{"compound": "Cu₂AlBS₄", "space_group": "I4̄", "method": "DFT-r2SCAN", "n (E ⊥ c)": 2.618, "refractive index for light polarized along the c axis": 2.582}